AgBrF₈Rb₂ (space group Immm, orthorhombic) | r2SCAN | 1D u_rms(Rb) at 0 K: 0.054 Å | 1D u_rms(Ag) at 0 K: 0.043 Å | 1D u_rms(Br) at 0 K: 0.045 Å | 1D u_rms(F) at 0 K: 0.076 Å